* amorphous HfO2 covered by crystalline HfZrN2, with 2 interfacial O atoms per nm²: r²SCAN with HSE06 band edges (remark: a learned potential made the glass; doubtful) p-type SBH 3.951 eV
* film of amorphous Ca2La2O5 on 4H-SiC: r²SCAN with hybrid band edges (remark: a learned potential made the glass) hole tunneling barrier 2.055 eV
* film of amorphous Ti0.9Ta0.1O2.05 on InAlAs2: r²SCAN with hybrid band edges (remark: a learned potential made the glass; this method failed its lab check) hole tunneling barrier 2.956 eV
* amorphous ZrO2 covered by largely disordered Cu3La, with 7 interfacial O atoms per nm²: r²SCAN with HSE06 band edges (remark: a learned potential made the glass; doubtful) p-type SBH 4.022 eV
* AlGaAs2(001)/Tb interface: r²SCAN with HSE06 band edges (remark: this method failed a lab check: a barrier's change between two contacts on one III–V crystal; this method failed a lab check: a barrier's change between two nitrides or other such compounds on Si or Ge; 4f levels left out) p-type SBH 1.46 eV
* film of amorphous Ga0.6Ta0.4O1.9 on 4H-SiC: r²SCAN with hybrid band edges (remark: a learned potential made the glass) hole tunneling barrier 2.455 eV
* amorphous ZrO2 covered by Sc3Mo: r²SCAN with HSE06 band edges (remark: a learned potential made the glass; doubtful) p-type SBH 4.287 eV
* amorphous Al2O3 covered by Ru3Cr: r²SCAN with HSE06 band edges (remark: a learned potential made the glass; doubtful) p-type SBH 3.958 eV